First-principles data

C7H11LaN10O6 (I2_12_12_1) by r²SCAN+rVV10 => energy spacing of the two uppermost valence bands 0.04 eV
Al3Ga5As8 (P-4) by HSEsol, of the electrons alone, at long wavelengths => birefringence 0.005, refractive index (RI) 3.117
YSc2Ru (P4/mmm) by r²SCAN => principal component of the electric field gradient at the ruthenium site 6.99 ×10²¹ V/m², asymmetry parameter η of the Ru EFG tensor 0.00, unsigned quadrupole coupling constant (QCC) of Ru 77.8 MHz, Ru NQR frequency ν_NQR (highest line) 23.3 MHz
SrLiAs (Pnma) by r²SCAN+SOC => ratio of a-axis electrical conductivity to relaxation time at 900 K without doping 0.00066 ×10¹⁸ per Ω m s, σb/τ (undoped, 900 K) 0.0011 ×10¹⁸ per Ω m s, conductivity-to-relaxation-time ratio (undoped, c direction, 900 K) 0.00062 ×10¹⁸ per Ω m s